First-principles data

At the EAM (force field) level, L11 CuNi in R-3m shows a volume of the unit cell (hexagonal axes, Z = 3) of 67.94 Å³.
At the r²SCAN level, MnSr₂OS₃ in P-1 shows a volume of the unit cell of 1277 Å³, a number of formula units Z of 8 and a volume per atom of 22.81 Å³.
According to r²SCAN, HgCd₇S₇Se in R3m has a volume of the unit cell (hexagonal axes, 48 atoms) of 1246 Å³.
At the r²SCAN level, Ba2GeO3 in R-3m shows a volume of the unit cell (hexagonal axes, 36 atoms) of 1307 Å³.
At the PBEsol level, Y3O2 in R-3m shows a volume of the unit cell (hexagonal axes, 15 atoms) of 259.6 Å³ and a volume per atom of 17.31 Å³.
At the HSE06+D3 level, MgIn2Te2Se2 in C2 shows a volume of the unit cell (Z = 2) of 423.8 Å³ and a volume per atom of 30.27 Å³.
At the GFN1-xTB (tight binding) level, Ge₃SiC in Cm shows a volume of the unit cell of 375.1 Å³ and a number of formula units Z of 4.
According to PBEsol, Ga₂Cs₂Br₃Cl₃ in Fmm2 has a volume of the unit cell of 1199 Å³ and a number of formula units Z of 4.
At the r²SCAN level, YCl₃ in C2/m shows a volume of the unit cell (16 atoms) of 510.9 Å³.
At the r²SCAN level, Pt₄Ni₅ in C2/m shows a volume of the unit cell (Z = 2) of 232.4 Å³.
At the r²SCAN level, Pd₃Y₂Ba in P4/mmm shows a volume of the unit cell (6 atoms) of 142.7 Å³.
At the PBEsol level, CuIn2SnO6 in P-6m2 shows a volume of the unit cell (10 atoms) of 125.2 Å³.
According to PET-OMat-S (machine-learned potential), GaAs in P6₃/mmc has a volume of the unit cell (4 atoms) of 78.73 Å³ and a volume per atom of 19.68 Å³.
According to r²SCAN, AlHfMg in Pmmn has a volume of the unit cell (Z = 2) of 116.8 Å³.
At the r²SCAN level, KIF₄ in I4/mcm shows a volume of the unit cell (Z = 4) of 456.7 Å³.
At the SevenNet-l3i5 (machine-learned potential) level, Si6Sn5Ge in P31m shows a volume of the unit cell (Z = 1) of 327.2 Å³ and a volume per atom of 27.26 Å³.